DFT results

Compound	Symmetry	Method	Remark	Highest Γ-point phonon frequency [1/cm]
IrLu₃O	R3̄c	SevenNet-0 (machine-learned potential)	without LO-TO splitting	283